DFT results

compound; symmetry; method; result
AlB2-type TiB2; P6/mmm; DFT (PBEsol); volume of the conventional unit cell (3 atoms) 25.17 Å³
Ta3MoMn2; P4/mmm; r2SCAN meta-GGA; "cell volume 90.18 Å³; number of atoms in the cell 6"
Ni4HfSi3; #35; r2SCAN meta-GGA; unit cell volume (16 atoms) 209.3 Å³
KY(TeO3)2; #62; HSE06 hybrid DFT; "conventional cell volume 728.4 Å³; number of formula units Z 4"
InRh2I7; #43; r2SCAN+rVV10; "volume of the conventional unit cell 2578 Å³; number of formula units Z 8"
ZnFeRhO4; #74; HSE06 hybrid DFT; conventional cell volume (Z = 4) 302.4 Å³
Mg6SnO8; #225; DFT-LDA; cell volume V (Z = 4) 602.6 Å³
CsKInBi; R3m; LAK; unit-cell volume (hexagonal axes, Z = 3) 569.2 Å³
TiSiO4 (titanium orthosilicate); #164; MACE-MPA-0 (machine-learned potential); volume of the unit cell (12 atoms) 246.9 Å³
Sr2Cu3ZnSn4; #115; r2SCAN meta-GGA; conventional cell volume (Z = 1) 225.1 Å³
Fe3Co2Ir3; #99; r2SCAN meta-GGA; volume of the conventional unit cell (Z = 1) 103.9 Å³
ScZrHg2B3; #164; r2SCAN meta-GGA; unit cell volume (14 atoms) 203.6 Å³
Pb2GeTa4O13; #4; r2SCAN meta-GGA; unit cell volume (Z = 2) 588.8 Å³
InN (indium mononitride); #216; PET-OMAD-S (machine-learned potential); volume of the unit cell (Z = 4) 124.3 Å³
HfGeSi; #22; DFT (PBE); "cell volume V (24 atoms) 412.2 Å³; volume per atom 17.18 Å³"
Sc4ZrC4; #87; r2SCAN meta-GGA; "volume of the conventional unit cell (Z = 2) 260.8 Å³; volume per atom 14.49 Å³"